First-principles data

Formula; Symmetry; Functional; Result
antiperovskite Co3CuN; -; r2SCAN; "√⟨u²⟩ per Cartesian component for Co at 0 K 0.040 Å; √⟨u²⟩ per Cartesian component for Cu at 0 K 0.043 Å; √⟨u²⟩ per Cartesian component for N at 0 K 0.047 Å"
Ni2Ge3O8; C2/m; r2SCAN+U; "√⟨u²⟩ per Cartesian component for Ni at 0 K 0.039 Å; √⟨u²⟩ per Cartesian component for Ge at 0 K 0.033 Å; √⟨u²⟩ per Cartesian component for O at 0 K 0.050 Å"
Ca2AgF6; P-1, triclinic; r2SCAN; "√⟨u²⟩ per Cartesian component for Ag at 0 K 0.039 Å; √⟨u²⟩ per Cartesian component for Ca at 0 K 0.048 Å; √⟨u²⟩ per Cartesian component for F at 0 K 0.064 Å"
Th2O(PO4)2; Cmce, orthorhombic; r2SCAN; "√⟨u²⟩ per Cartesian component for Th at 0 K 0.028 Å; √⟨u²⟩ per Cartesian component for P at 0 K 0.039 Å; √⟨u²⟩ per Cartesian component for O at 0 K 0.065 Å"
Zn3BeO4; I-42m, tetragonal; r2SCAN; "√⟨u²⟩ per Cartesian component for Zn at 0 K 0.042 Å; √⟨u²⟩ per Cartesian component for Be at 0 K 0.059 Å; √⟨u²⟩ per Cartesian component for O at 0 K 0.052 Å"
Rb2Nb6VCl18; R-3, rhombohedral; r2SCAN+U; "√⟨u²⟩ per Cartesian component for Rb at 0 K 0.059 Å; √⟨u²⟩ per Cartesian component for Nb at 0 K 0.035 Å; √⟨u²⟩ per Cartesian component for V at 0 K 0.047 Å; √⟨u²⟩ per Cartesian component for Cl at 0 K 0.055 Å"
Cs4CaNi3F12; R-3m, rhombohedral; r2SCAN+U; "√⟨u²⟩ per Cartesian component for Cs at 0 K 0.044 Å; √⟨u²⟩ per Cartesian component for Ca at 0 K 0.046 Å; √⟨u²⟩ per Cartesian component for Ni at 0 K 0.042 Å; √⟨u²⟩ per Cartesian component for F at 0 K 0.066 Å"
Sr5Ga6O14; P21/c, monoclinic; r2SCAN; "√⟨u²⟩ per Cartesian component for Sr at 0 K 0.043 Å; √⟨u²⟩ per Cartesian component for Ga at 0 K 0.038 Å; √⟨u²⟩ per Cartesian component for O at 0 K 0.059 Å"
FeAuO4; I41md; r2SCAN+U; "√⟨u²⟩ per Cartesian component for Fe at 0 K 0.038 Å; √⟨u²⟩ per Cartesian component for Au at 0 K 0.024 Å; √⟨u²⟩ per Cartesian component for O at 0 K 0.056 Å"
Na3Ca2BiO6; Fddd, orthorhombic; r2SCAN; "√⟨u²⟩ per Cartesian component for Na at 0 K 0.065 Å; √⟨u²⟩ per Cartesian component for Ca at 0 K 0.045 Å; √⟨u²⟩ per Cartesian component for Bi at 0 K 0.027 Å; √⟨u²⟩ per Cartesian component for O at 0 K 0.057 Å"
double perovskite LiLa2ReO6; -; r2SCAN; "√⟨u²⟩ per Cartesian component for Li at 0 K 0.089 Å; √⟨u²⟩ per Cartesian component for La at 0 K 0.035 Å; √⟨u²⟩ per Cartesian component for Re at 0 K 0.028 Å; √⟨u²⟩ per Cartesian component for O at 0 K 0.058 Å"
ZnInON; Pca21, orthorhombic; r2SCAN; "√⟨u²⟩ per Cartesian component for Zn at 0 K 0.042 Å; √⟨u²⟩ per Cartesian component for In at 0 K 0.035 Å; √⟨u²⟩ per Cartesian component for O at 0 K 0.054 Å; √⟨u²⟩ per Cartesian component for N at 0 K 0.053 Å"